formula & space group & functional & Fermi-level DOS projected onto Hf 5d orbitals (per eV per Hf atom) & Fermi-level DOS projected onto Ni 3d orbitals (per eV per Ni atom) & Fermi-level DOS projected onto Cu 3d orbitals (per eV per Cu atom) \\
\hline
CuHfNi4 & F-43m & DFT-r2SCAN & 0.24 & 0.72 & 0.056 \\